Calculated properties

Formula, Symmetry, Method, Result
Sr3Tl2Pb, Cmmm, r2SCAN meta-GGA, Tl 6s electron count per atom (filled states) 1.7; mean energy of the filled thallium 6s states measured from the Fermi level -6.49 eV; Tl 6p electron count per atom (filled states) 2.5; mean energy of the filled thallium 6p states measured from the Fermi level -1.22 eV; Pb 6s electron count per atom (filled states) 1.8; mean energy of the filled lead 6s states measured from the Fermi level -8.42 eV
Ca3Th2PuP6, C2/m, r2SCAN+rVV10, Th 6d electron count per atom (filled states) 2.5; Th 5f electron count per atom (filled states) 0.5; occupied Th 5f band center relative to the valence band maximum -1.04 eV; Pu 6d electron count per atom (filled states) 2.5; Pu 5f electron count per atom (filled states) 5.0; occupied Pu 5f band center relative to the valence band maximum -1.40 eV
Pt5Cu6Au, Cmmm, r2SCAN meta-GGA, Pt 5d electron count per atom (filled states) 9.2; mean energy of the filled platinum 5d states measured from the Fermi level -2.91 eV; Cu 3d electron count per atom (filled states) 9.7; mean energy of the filled copper 3d states measured from the Fermi level -2.28 eV; Au 5d electron count per atom (filled states) 9.7; mean energy of the filled gold 5d states measured from the Fermi level -4.66 eV
Au8Zn2Al3, Cmmm, r2SCAN meta-GGA, Au 5d electron count per atom (filled states) 9.7; mean energy of the filled gold 5d states measured from the Fermi level -5.12 eV; Zn 3d electron count per atom (filled states) 10; mean energy of the filled zinc 3d states measured from the Fermi level -7.75 eV; Al 3p electron count per atom (filled states) 2.5; mean energy of the filled aluminum 3p states measured from the Fermi level -4.75 eV
Bi2CdHfO6, R3, r2SCAN meta-GGA, Hf 5d electron count per atom (filled states) 1.7; occupied Hf 5d band center relative to the valence band maximum -3.21 eV; O 2p electron count per atom (filled states) 5.0; occupied O 2p band center relative to the valence band maximum -2.36 eV
LaRhPtP, P4/nmm, r2SCAN meta-GGA, Pt 5d electron count per atom (filled states) 8.9; mean energy of the filled platinum 5d states measured from the Fermi level -3.31 eV; P 3p electron count per atom (filled states) 3.4; mean energy of the filled phosphorus 3p states measured from the Fermi level -5.31 eV
PdCuGa6, C2/m, r2SCAN meta-GGA, Ga 4p electron count per atom (filled states) 2.0; mean energy of the filled gallium 4p states measured from the Fermi level -3.78 eV
Rb3SnBr6, R-3, r2SCAN+rVV10, Rb 4p electron count per atom (filled states) 6.0; occupied Rb 4p band center relative to the valence band maximum -10.42 eV; Sn 5s electron count per atom (filled states) 1.6; occupied Sn 5s band center relative to the valence band maximum -6.30 eV; Sn 5p electron count per atom (filled states) 1.7; Br 4p electron count per atom (filled states) 5.5
C7H2AgI3O2, P2_1/c, r2SCAN+rVV10, O 2p electron count per atom (filled states) 4.7; occupied O 2p band center relative to the valence band maximum -4.17 eV; I 5p electron count per atom (filled states) 4.9; occupied I 5p band center relative to the valence band maximum -2.19 eV
Y4Rh3Ge, Pmm2, r2SCAN meta-GGA, Ge 4p electron count per atom (filled states) 3.1; mean energy of the filled germanium 4p states measured from the Fermi level -2.42 eV
PtCu2Zn, I-4m2, r2SCAN meta-GGA, Pt 5d electron count per atom (filled states) 9.3; mean energy of the filled platinum 5d states measured from the Fermi level -3.45 eV; Cu 3d electron count per atom (filled states) 9.8; mean energy of the filled copper 3d states measured from the Fermi level -2.93 eV; Zn 3d electron count per atom (filled states) 10; mean energy of the filled zinc 3d states measured from the Fermi level -7.52 eV
HgBiAs, R3m, r2SCAN+rVV10, Hg 5d electron count per atom (filled states) 10; mean energy of the filled mercury 5d states measured from the Fermi level -6.90 eV; Bi 6s electron count per atom (filled states) 1.9; mean energy of the filled bismuth 6s states measured from the Fermi level -11.26 eV; Bi 6p electron count per atom (filled states) 2.9; mean energy of the filled bismuth 6p states measured from the Fermi level -3.59 eV
Rb3Mn2Br5Cl2, I4/mmm, r2SCAN+U+rVV10, Rb 4p electron count per atom (filled states) 6.0; occupied Rb 4p band center relative to the valence band maximum -9.44 eV; Mn 3d electron count per atom (filled states) 5.2; occupied Mn 3d band center relative to the valence band maximum -2.87 eV; Br 4p electron count per atom (filled states) 5.7; occupied Br 4p band center relative to the valence band maximum -1.55 eV
MgGaAlO4, P4122, r2SCAN meta-GGA, O 2p electron count per atom (filled states) 5.2; occupied O 2p band center relative to the valence band maximum -2.03 eV
Ba2GaAmSe5, P-1, r2SCAN+rVV10, Ba 5p electron count per atom (filled states) 6.0; mean energy of the filled barium 5p states measured from the Fermi level -12.90 eV; Ga 4s electron count per atom (filled states) 1.0; mean energy of the filled gallium 4s states measured from the Fermi level -7.63 eV; Ga 4p electron count per atom (filled states) 1.8; Am 6d electron count per atom (filled states) 2.0
K2PaUSe4, P2/m, r2SCAN+rVV10, K 3p electron count per atom (filled states) 6.0; mean energy of the filled potassium 3p states measured from the Fermi level -15.26 eV; Pa 6d electron count per atom (filled states) 2.5; Pa 5f electron count per atom (filled states) 1.8; mean energy of the filled protactinium 5f states measured from the Fermi level -1.02 eV; U 6d electron count per atom (filled states) 2.2
CsAgHgCl4, P2_1/m, r2SCAN+rVV10, Cs 5p electron count per atom (filled states) 6.0; occupied Cs 5p band center relative to the valence band maximum -7.12 eV; Ag 4d electron count per atom (filled states) 9.9; occupied Ag 4d band center relative to the valence band maximum -1.92 eV; Hg 5d electron count per atom (filled states) 10; occupied Hg 5d band center relative to the valence band maximum -6.22 eV
HfTiP2, P-6m2, r2SCAN meta-GGA, Hf 5d electron count per atom (filled states) 3.2; Ti 3d electron count per atom (filled states) 3.0; mean energy of the filled titanium 3d states measured from the Fermi level -2.72 eV; P 3p electron count per atom (filled states) 3.8; mean energy of the filled phosphorus 3p states measured from the Fermi level -4.03 eV
Fe6ZnGe, P-6m2, r2SCAN meta-GGA, Ge 4p electron count per atom (filled states) 3.4; mean energy of the filled germanium 4p states measured from the Fermi level -4.39 eV
Cr3Nb(PO4)6, R3, r2SCAN+U, O 2p electron count per atom (filled states) 4.9; occupied O 2p band center relative to the valence band maximum -3.39 eV
Cs2RbCoCl6, Fm-3m, r2SCAN+U+rVV10, Cs 5p electron count per atom (filled states) 6.0; occupied Cs 5p band center relative to the valence band maximum -6.17 eV; Rb 4p electron count per atom (filled states) 6.0; occupied Rb 4p band center relative to the valence band maximum -8.86 eV; Co 3d electron count per atom (filled states) 7.4; occupied Co 3d band center relative to the valence band maximum -1.93 eV
Ta2V3Mo4, C2/m, r2SCAN meta-GGA, Ta 5d electron count per atom (filled states) 4.1; mean energy of the filled tantalum 5d states measured from the Fermi level -2.05 eV; V 3d electron count per atom (filled states) 3.8; mean energy of the filled vanadium 3d states measured from the Fermi level -1.41 eV; Mo 4d electron count per atom (filled states) 5.3; mean energy of the filled molybdenum 4d states measured from the Fermi level -2.31 eV
ScAg2Ga, F-43m, r2SCAN meta-GGA, Ga 4p electron count per atom (filled states) 2.8; mean energy of the filled gallium 4p states measured from the Fermi level -2.62 eV
C4H12N6O4S2, C2/c, r2SCAN+rVV10, C 2p electron count per atom (filled states) 2.1; occupied C 2p band center relative to the valence band maximum -6.14 eV; H 1s electron count per atom (filled states) 0.4; occupied H 1s band center relative to the valence band maximum -7.96 eV; O 2p electron count per atom (filled states) 5.0; occupied O 2p band center relative to the valence band maximum -4.79 eV